First-principles data

hexagonal Sc₂O₂S(0001)/hexagonal MoTe₂(0001) by r2SCAN+rVV10 -> work of separation W_sep 0.457 J m⁻², closest atomic contact across the interface 3.38 Å, interface dipole (ID) 0.311 eV
W(110) bonded to corundum-type Al₂O₃(112̄0) by r2SCAN+rVV10 (remark: this method failed a lab check: a work of adhesion's change between two substrates) -> work of separation W_sep 2.09 J m⁻², work of adhesion (limited to the metal's work of cohesion) 2.09 J m⁻², contact angle 118 degrees
monoclinic V₂O₅(001)/rhombohedral MoS₂(0001) by r2SCAN+rVV10 -> work of separation W_sep 0.209 J m⁻², closest atomic contact across the interface 2.77 Å, interface dipole (ID) 1.69 eV
tetragonal MgF₂(101)/hexagonal MoSe₂(0001) by r2SCAN+rVV10 -> work of separation W_sep 0.279 J m⁻², closest atomic contact across the interface 3.08 Å, interface dipole (ID) 0.0379 eV
rhombohedral Ti₈C₅(011̄2)/h-YInO₃(101̄0) by r2SCAN+rVV10 (remark: this method failed a lab check: work of separation) -> work of separation W_sep 2.49 J m⁻²
cubic CaS(100)/tetragonal LaOF(001) by r2SCAN+rVV10 -> work of separation W_sep 1.42 J m⁻², closest atomic contact across the interface 2.19 Å, interface dipole (ID) -1.29 eV
Au(111) bonded to SrO(001) by r2SCAN+rVV10 (remark: this method failed a lab check: a work of adhesion's change between two substrates) -> work of separation W_sep 0.86 J m⁻², work of adhesion (limited to the metal's work of cohesion) 0.86 J m⁻², contact angle 107 degrees
Ta(110) bonded to ZrN(001) by r2SCAN+rVV10 -> work of separation W_sep 3.32 J m⁻², work of adhesion (limited to the metal's work of cohesion) 3.32 J m⁻², contact angle 80.8 degrees, interlayer distance at the interface 2.19 Å
Fm-3m Cu(111) on F-43m CdSe(111)A, fit 3 by r2SCAN+rVV10 (remark: this method failed a lab check: work of separation) -> work of separation W_sep 1.16 J m⁻²
Ta(110) bonded to LaOBr(001) by r2SCAN+rVV10 (remark: this method failed a lab check: a work of adhesion's change between two substrates) -> work of separation W_sep 0.52 J m⁻², work of adhesion (limited to the metal's work of cohesion) 0.52 J m⁻², contact angle 145 degrees
hexagonal LaGa₂(101̄2)/tetragonal BaO₂(001) by r2SCAN+rVV10 (remark: this method failed a lab check: work of separation) -> work of separation W_sep 3.73 J m⁻²
half-Heusler LiZnP(110)/cubic BaSnO₃(100), coincidence cell 2 by r2SCAN+rVV10 -> work of separation W_sep 1.27 J m⁻², closest atomic contact across the interface 1.99 Å, interface dipole (ID) 0.385 eV